HSE06 predicts that Mg₂SrF₆ in P3̄1m, trigonal has a theoretical least direct gap of 9.48 eV and a theoretical band gap with spin-orbit coupling of 9.38 eV.
HSE06 gives Al₂SiTe in I4̄2d, tetragonal a theoretical least direct gap of 1.59 eV, a density of 3.30 g/cm³ and an energy above competing phases of 36 meV/atom.
HSE06 gives Al2BiP in I-42d a theoretical least direct gap of 1.45 eV.
HSE06 gives phosphorus nitride imide in P2₁2₁2₁, orthorhombic a theoretical least direct gap of 6.27 eV and a theoretical band gap with spin-orbit coupling of 6.27 eV.
HSE06 gives YLiSeS in R3m, rhombohedral a theoretical least direct gap of 3.78 eV and a theoretical band gap with spin-orbit coupling of 2.57 eV.
HSE06 predicts that ZnFe2O4 in P3m1 has a theoretical least direct gap of 2.74 eV. When ZnFe2O4 (spinel, Fd-3m) is measured, the smallest direct gap is 2.33 eV (ceramic, optical, partially inverted spinel, diffuse reflectance).
HSE06 with spin-orbit coupling predicts that TlAsSe₂ in P2₁/c, monoclinic (at the r2SCAN+rVV10 geometry) has a theoretical least direct gap of 1.41 eV.
HSE06 predicts that Ni₃SbP₄O₁₆ in Pm, monoclinic has a theoretical least direct gap of 0.27 eV.
HSE06 gives TiRbSe₃ in P1̄, triclinic a theoretical least direct gap of 1.48 eV and a theoretical band gap with spin-orbit coupling of 1.41 eV.
HSE06 gives K2NaCoH6 in Fm-3m a theoretical least direct gap of 4.04 eV and a theoretical band gap with spin-orbit coupling of 3.99 eV.
HSE06 gives NpPmLi₂O₆ in R3̄, rhombohedral (remark: 4f levels left out) a theoretical least direct gap of 3.18 eV, a theoretical band gap with spin-orbit coupling of 2.83 eV and a theoretical least direct gap with spin-orbit coupling of 2.85 eV.
HSE06 predicts that PbMg₃C₄O₁₂ in R32, rhombohedral has a theoretical least direct gap of 6.07 eV, a theoretical band gap with spin-orbit coupling of 5.20 eV and a theoretical least direct gap with spin-orbit coupling of 5.20 eV.
HSE06 predicts that Cs2TcBr4Cl2 in C2/m has a theoretical least direct gap of 2.91 eV.
HSE06 predicts that rock-salt tin monotelluride (at the r2SCAN+rVV10 geometry) has a theoretical least direct gap of 0.17 eV. Measurements on it find a band gap of 0.18 eV (NaCl type, 300 K).
HSE06 predicts that cesium tetrabromomercurate(II) in Pnma, orthorhombic has a theoretical least direct gap of 3.58 eV and a theoretical band gap with spin-orbit coupling of 3.49 eV.
HSE06 predicts that Ag2PbZrF8 in Pmmm has a theoretical least direct gap of 4.90 eV, a theoretical band gap with spin-orbit coupling of 4.58 eV and a theoretical least direct gap with spin-orbit coupling of 4.76 eV.
HSE06 gives caesium tetrafluoroaluminate in P6̄2m, hexagonal a theoretical least direct gap of 9.51 eV.
HSE06 gives Mn₂YBa₂F₁₁ in P3₂, trigonal a theoretical least direct gap of 5.29 eV.
HSE06 gives SnGa₂CdAs₄ in I4̄, tetragonal a theoretical least direct gap of 0.56 eV.
r2SCAN+rVV10 gives PbCaBa₂Se₄ in P2/m, monoclinic a theoretical least direct gap of 2.57 eV and a theoretical band gap with spin-orbit coupling of 2.11 eV.
HSE06 gives Nb₄AlTe₄Se₄ in F4̄3m, cubic a theoretical least direct gap of 1.09 eV.
HSE06 predicts that CoNa₂GeO₄ in Pc, monoclinic has a theoretical least direct gap of 3.43 eV.
r2SCAN+rVV10 gives NaPtI4 in C2/m a theoretical least direct gap of 0.30 eV and a theoretical band gap with spin-orbit coupling of 0.07 eV.
r2SCANh predicts that LiAlTiO4 in P212121 has a theoretical least direct gap of 4.89 eV, a density of 3.61 g/cm³ and an energy above competing phases of 34 meV/atom.
HSE06 predicts that PuK₂SbTe₄ in P2/m, monoclinic has a theoretical least direct gap of 1.64 eV.
HSEsol gives RuTeSe in P2₁3, cubic a theoretical least direct gap of 1.41 eV, a density of 8.91 g/cm³ and an energy above competing phases of 14 meV/atom.
HSE06 gives K₂CN₄O₅ in P2₁/c, monoclinic a theoretical least direct gap of 4.37 eV and a theoretical band gap with spin-orbit coupling of 4.33 eV.
HSE06 gives SrAgO2 in C2/m a theoretical least direct gap of 2.01 eV, a theoretical band gap with spin-orbit coupling of 1.90 eV, a density of 6.10 g/cm³ and an energy above competing phases of 23 meV/atom.
GW (G0W0@r2SCAN) predicts that CaBe2As2 in P-3m1 has a theoretical least direct gap of 2.63 eV, a quasiparticle weight at valence top of 0.79, a quasiparticle weight at conduction bottom of 0.79, a theoretical band gap with spin-orbit coupling of 1.61 eV and a theoretical least direct gap with spin-orbit coupling of 2.52 eV.
HSE06 gives lead(II) selenide in P6₃/mmc, hexagonal a theoretical least direct gap of 1.62 eV, a theoretical band gap with spin-orbit coupling of 0.73 eV and a theoretical least direct gap with spin-orbit coupling of 0.73 eV. As measured, PbSe (phase not stated) has a band gap of 0.27 eV (bulk). As measured, PbSe (rocksalt, Fm-3m) has a smallest direct gap of 0.29 eV (300 K, direct).
HSE06 gives GaInCl₄ in Pnma, orthorhombic a theoretical least direct gap of 4.50 eV and a theoretical band gap with spin-orbit coupling of 4.45 eV.
HSE06 predicts that C₉H₆Cu₃O₉ in P2₁/m, monoclinic has a theoretical least direct gap of 3.97 eV.